Calculated properties

HSE06 + spin-orbit coupling predicts that CB electrons in SrTa2O3(PO4)2 [No. 166] has a S at carrier concentration 1e+18 cm⁻³ and T = 300 K of -498 μV K⁻¹, a S at carrier concentration 1e+19 cm⁻³ and T = 300 K of -302 μV K⁻¹, a S at carrier concentration 1e+20 cm⁻³ and T = 300 K of -125 μV K⁻¹ and a S at carrier concentration 1e+21 cm⁻³ and T = 300 K of -76 μV K⁻¹.
r²SCAN + spin-orbit coupling gives electrons in SrCa(CO3)2 [Pmc21] a S at carrier concentration 1e+18 cm⁻³ and T = 300 K of -517 μV K⁻¹, a S at carrier concentration 1e+19 cm⁻³ and T = 300 K of -320 μV K⁻¹, a S at carrier concentration 1e+20 cm⁻³ and T = 300 K of -143 μV K⁻¹ and a S at carrier concentration 1e+21 cm⁻³ and T = 300 K of -58 μV K⁻¹.
r²SCAN + spin-orbit coupling gives mobile holes (h⁺) in SnB4O7 [No. 31] a S at carrier concentration 1e+18 cm⁻³ and T = 300 K of 561 μV K⁻¹, a S at carrier concentration 1e+19 cm⁻³ and T = 300 K of 365 μV K⁻¹, a S at carrier concentration 1e+20 cm⁻³ and T = 300 K of 182 μV K⁻¹ and a S at carrier concentration 1e+21 cm⁻³ and T = 300 K of 63 μV K⁻¹.
r²SCAN + spin-orbit coupling gives holes in Zn(IO3)2 [P21] a S at carrier concentration 1e+18 cm⁻³ and T = 300 K of 725 μV K⁻¹, a S at carrier concentration 1e+19 cm⁻³ and T = 300 K of 527 μV K⁻¹, a S at carrier concentration 1e+20 cm⁻³ and T = 300 K of 329 μV K⁻¹ and a S at carrier concentration 1e+21 cm⁻³ and T = 300 K of 135 μV K⁻¹.